{"formula": "BeGa₂₃Nb₅PO₄₈", "sg": "Cm, no. 8", "xc": "r2SCAN meta-GGA", "electron mass in the lightest direction [mₑ]": 1.86, "electron mass in the heaviest direction [mₑ]": 2.63, "electrons' distance to the next band at their edge [eV]": 0.18, "electrons' least distance to the next band, among the states near their edge [eV]": 0.06, "distance from the electrons' edge to the other spin's [eV]": 0.01, "hole mass in the lightest direction [mₑ]": 11.47}